Computed values

## trigonal In₃Ba₉O₂ in P3̄m1
r2SCAN results
remark: the magnetic order is undecided
net magnetic moment per formula unit: 2.25 μB

## HP-Bi₂O₃
r2SCAN results
total spin moment: 0.00 μB per formula unit

## Li2HgSn in Fm-3m
r2SCAN results
magnetic moment per formula unit: 0.00 μB

## tetragonal RhLaAs in I4₁md
r2SCAN results
total magnetic moment per formula unit: 0.00 μB

## orthorhombic Ag₅Mg₅Sr₂ in Pmmm
r2SCAN results
total spin moment per formula unit: 0.00 μB

## Hg2GeI6 in P-3m1
r2SCAN+D4 results
net magnetic moment: 0.00 μB per formula unit

## trirutile Cr₂TeO₆
HSE06 results
remark: not the ground state
net magnetic moment per formula unit: 6.00 μB

## trigonal Ga₃Fe₂Mn₄ in P3̄m1
r2SCAN results
magnetic moment: 18.89 μB/formula unit

## tetragonal VTiO₄ in I4̄m2
rSCAN results
net moment per formula unit: 1.00 μB

## orthorhombic NbK₅O₅ in Pbcm
r2SCAN results
magnetic moment: 0.00 μB/formula unit

## orthorhombic TiFeNaO₄ in Pmc2₁
r2SCAN+U results
net magnetic moment per formula unit: 0.00 μB

## cubic FeSi in Fm3̄m
PBE results
remark: not the ground state
magnetic moment: 1.20 μB per formula unit

## CaAl2TaS6 in P1
r2SCAN results
remark: the magnetic order is undecided
magnetic moment per formula unit: 0.2 μB

## Mn2Fe3Co2 in C2/m
PBEsol results
remark: another spin order may be lower
net magnetic moment per formula unit: 12.06 μB

## CaMg7Zn16As16 in C2/m
r2SCANh results
total magnetic moment: 0.00 μB per formula unit

## tetragonal Sn₂Cu₄Sr in I4/mcm
PBEsol results
magnetic moment: 0.00 μB per formula unit

## orthorhombic RuPbO₃ in Pnma
PBEsol results
magnetic moment per formula unit: 0.9 μB

## triclinic AuCd₈Hg₇Te₈S₈ in P1
r2SCAN+rVV10 results
total spin moment: 0.00 μB per formula unit

## orthorhombic CaGeO₃ in Imma
r2SCAN results
net magnetic moment per formula unit: 0.00 μB

## tetragonal Sn₂Ga₄Ir₅ in P4/mmm
r2SCAN results
net magnetic moment: 0.00 μB per formula unit

## cubic Mg₃PN in Pm3̄m
r2SCAN+rVV10 results
total magnetic moment per formula unit: 0.00 μB

## tetragonal ScFeLa₂O₆ in P4/mmm
r2SCAN results
remark: another spin order may be lower
magnetic moment per formula unit: 4.12 μB

## orthorhombic ZnMn₃Ca₄ in Pmm2
PBEsol results
remark: another spin order may be lower
total spin moment: 10.22 μB/formula unit

## rhombohedral Bi₃LaSr₃ in R3c
r2SCAN+rVV10 results
magnetic moment: 0.00 μB per formula unit

## tetragonal AlGaCo₄Ti₂ in P4/mmm
r2SCAN results
remark: other calculations of this phase find no net moment
magnetic moment: 2.02 μB per formula unit

## orthorhombic TiOCl in Pmmn
rev-vdW-DF2 results
magnetic moment: 0.00 μB/formula unit

## monoclinic Co₅Y₈C₁₂ in C2/m
PBE results
net magnetic moment: 0.00 μB/formula unit

## trigonal YLi₃As₂ in P3̄m1
r2SCAN results
net magnetic moment: 0.00 μB per formula unit

## monoclinic Sn₂Pd₂Ce in P2₁/m
r2SCAN results
remark: the magnetic order is undecided
magnetic moment: 1.09 μB/formula unit

## rhombohedral C₃O₆Cl₂ in R3̄c
r2SCAN results
total spin moment: 0.00 μB/formula unit

## monoclinic Cu₂AgCsTe₂ in C2/m
r2SCAN+rVV10 results
magnetic moment: 0.00 μB per formula unit

## cubic Co₄NiNb in F4̄3m
HSE06 results
net moment: 6.75 μB/formula unit